crystal	symmetry	system	functional	result	experiment
FeCoNi	I4mm	-	PBEsol	density ρ 8.987 g/cm3; average distance from each atom to its closest neighbor 2.451 Å; lattice parameter a 2.455 Å; lattice parameter c 10.63 Å; average distance from the Co site to its 12 nearest neighbors 2.469 Å	-
Gd2CuO4 (gadolinium copper oxide)	I4/mmm	-	r²SCAN	modulus of hydrostatic compression 153 GPa	-
ZnS (zinc(II) sulfide)	P3m1	+2% biaxial strain in the (11-20) plane	r²SCAN	minimum optical phonon frequency ω_min at the Γ point (imaginary modes negative) 27.56 cm^-1; average electronic part of the relative permittivity 5.431; mean long-wavelength refractive index 2.330	unstrained ZnS (phase not stated): electronic permittivity 5.14 (298 K), refractive index 2.4 (Ag-activated)
Ag3CuSe2	R-3m	-	r²SCAN	directionally averaged hole effective mass (harmonic mean) 0.708 m_0; energy relative to the R32 phase 118.5 meV per atom	-
SmOBr (samarium oxide bromide)	P4/nmm	at 600 K	r2SCAN+rVV10	single-grain lattice thermal conductivity κ_l (a axis, 100 nm grain) 3.8 W m⁻¹ K⁻¹; phonon thermal conductivity in the b direction inside one 100 nm grain 3.8 W m⁻¹ K⁻¹; intragrain lattice thermal conductivity along c for a grain size of 100 nm 0.69 W m⁻¹ K⁻¹	-
LaNi2Au3	Imm2	-	r²SCAN	CIE L* 78; a* 0.00; CIELAB yellow-blue coordinate b* 8; C* 8	-
Ni(IO3)2·2H2O	Pbca	-	r2SCAN+rVV10	oxygen 2p occupation number per atom 4.9; occupied O 2p band center relative to the valence band maximum -3.74 eV	-
Cu2Au7Al2	C2/m	-	r²SCAN	magnitude of e²qQ/h at the Al site 4.15 MHz; highest zero-field quadrupole resonance frequency of the Al nuclei 1.23 MHz	-